First-principles data

We ran HSE06 on V4FeS8 (P6_3/mmc) and found that its computed least direct gap is 0.91 eV.
When DyGdLi2F8 (I-4) is calculated with HSE06 (remark: 4f levels left out), the computed least direct gap is 10.12 eV.
We ran HSE06 on Hf4Cu3SrO12 (Im-3) and found that its computed least direct gap is 3.90 eV and its computed band gap with spin-orbit coupling is 3.78 eV.
When Bi5AgTe8 (F-43m) is calculated with HSE06, the computed least direct gap is 1.38 eV, the computed band gap with spin-orbit coupling is 0.60 eV and the computed least direct gap with spin-orbit coupling is 0.68 eV.
When Mo4Na2O13 (P-1) is calculated with HSE06, the computed least direct gap is 3.80 eV and the computed band gap with spin-orbit coupling is 3.35 eV.
We ran HSE06 on Zr2N2Se (P-3m1) and found that its computed least direct gap is 2.48 eV and its computed band gap with spin-orbit coupling is 1.11 eV.
Experiment gives PdS (P42/m) a band gap of 1.6 eV. When vysotskite (palladium sulfide) (P4_2/m) is calculated with r2SCANh, the computed least direct gap is 0.88 eV.
We ran r2SCAN+U+rVV10 on VK2CsCl6 (R3) and found that its computed least direct gap is 1.73 eV.
We ran HSE06 on PuH2Cl (R-3m) and found that its computed least direct gap is 3.31 eV.
We ran HSE06 on NiRa2PoO6 (R-3m) and found that its computed least direct gap is 1.91 eV and its computed band gap with spin-orbit coupling is 1.94 eV.
When K2AgF5 (C2/c) is calculated with r2SCAN, the computed least direct gap is 0.68 eV.
We ran HSE06 on CrPbIO6 (P312) and found that its computed least direct gap is 3.35 eV and its computed band gap with spin-orbit coupling is 3.19 eV.